Simulation summary

Ba2CaOsO6 (space group Fm-3m) by PBEsol => total spin moment 1.64 μB/formula unit
Cu4Mn5F18 (space group C2) by r2SCAN => total spin moment 5.00 μB/formula unit
Li4MgSeS2 (space group R3m) by HSE06 => total spin moment 0.00 μB/formula unit
LiBa3SiTe4I3 (space group P6_3) by HSE06 => total spin moment 0.00 μB/formula unit